[r2SCAN+DMFT at 600 K with a fixed double counting, paramagnetic] Hf2FeAl3 intermetallic [Pmna, no. 53], double counting: fixed, kelvin: 600: DMFT spectral gap in the paramagnetic state = 0.0 eV
[PBEsol+DMFT at 600 K with a fixed double counting, paramagnetic] Hf2Ni2Si3 (hafnium nickel silicide) [Cmcm, no. 63]: DMFT spectral gap in the paramagnetic state = 0.0 eV, effective mass enhancement from dynamical mean-field theory = 1.11, DMFT Sommerfeld coefficient per mole of formula units = 6.5 mJ/(mol K²), largest DMFT instantaneous on-site magnetic moment (z component) = 0.99 μ_B, largest long-lived local moment along one axis in paramagnetic DMFT = 0.05 μ_B
[r2SCAN+DMFT at 600 K with a fixed double counting, paramagnetic] Fe5Si2B [I4/mcm]: DMFT spectral gap in the paramagnetic state = 0.0 eV
[r2SCAN+DMFT at 600 K, paramagnetic] MnCu4In [P63mc], double counting: following, bands: r2scan, kelvin: 600: DMFT spectral gap in the paramagnetic state = 0.0 eV, largest long-lived local moment along one axis in paramagnetic DMFT = 4.50 μ_B, largest DMFT instantaneous on-site magnetic moment (z component) = 4.57 μ_B